DFT results

PBEsol predicts that AlAs2B3P2 (P3m1) has a volume of the unit cell of 114.9 Å³, a number of atoms in the cell of 8 and a volume per atom of 14.36 Å³.
MACE-MPA-0 (machine-learned potential) predicts that Ca2O6SnTi (I4/m) has a volume of the unit cell (Z = 2) of 244.8 Å³.
r2SCAN gives Ba9La2O36Ti12 (Cm) a volume of the unit cell of 1520 Å³ and a number of formula units Z of 2.
HSE06 predicts that MoNbP4Ta2 (P3m1) has a cell volume V (8 atoms) of 121.9 Å³.
HSE06 predicts that Ge4HfPt4Zr2 (Immm) has a unit cell volume of 374.8 Å³, a number of atoms in the cell of 22 and a volume per atom of 17.04 Å³.
PBE+D3(BJ) gives Hf3Se10V2 (P-3m1) a unit cell volume (Z = 1) of 330.8 Å³ and a volume per atom of 22.05 Å³.
PET-OMat-S (machine-learned potential) predicts that Bi2Ca2CsK (P4mm) has a conventional cell volume of 265.9 Å³ and a number of formula units Z of 1.
PBE+SOC predicts that rocksalt yttrium bismuthide (Fm-3m) has a unit cell volume (Z = 4) of 253.1 Å³.
PBEsol gives BrCl5InLiNa2 (P1) a volume of the unit cell of 257.8 Å³ and a number of formula units Z of 1.
PBEsol gives Ir2PtSc4 (R-3m) a volume of the unit cell (hexagonal axes) of 386.1 Å³, a number of formula units Z of 3 and a volume per atom of 18.39 Å³.
r²SCAN+rVV10 predicts that ClISr (Pnma) has a volume of the conventional unit cell of 425.2 Å³ and a number of atoms in the cell of 12.
vdW-DF-cx gives CdO2Sn (P4/nmm) a unit cell volume of 128.7 Å³ and a number of atoms in the cell of 8.